DFT results

formula  space group  system  method  remark  result
InAl2NP2  Imm2  at 2 GPa  r²SCAN  without LO-TO splitting  highest zone-center phonon frequency 738 cm⁻¹
Ca2Mn2P2N  C2/m, No. 12  (010) facet, 3.7-Å-thick slab  GGA-PBEsol  -  mean distance to the nearest neighbour 2.037 Å; distance between the film's outermost nuclei 1.941 Å; shortest distance between two atoms 1.709 Å
Zr2NiIr  P21/m, No. 11  -  r²SCAN  -  states at Fermi level with spin-orbit coupling 0.75 per eV per atom; cohesive energy with spin-orbit coupling 6.27 eV/atom
Ni3AuSb8  R-3  -  r²SCAN  -  bulk modulus 93 GPa